Computed values

Calculations on potassium telluride (K₂Te) (Fm-3m, #225) with PET-MAD-S 1.6+D3(BJ) (machine-learned potential) yield a cell volume (Z = 4) of 527.1 Å³ and a volume per atom of 43.93 Å³.
With GGA-PBEsol, we obtain for intermetallic Ti₂RhAl₂ (R3m, #160) a conventional cell volume (hexagonal axes) of 234.1 Å³ and a number of atoms in the cell of 15.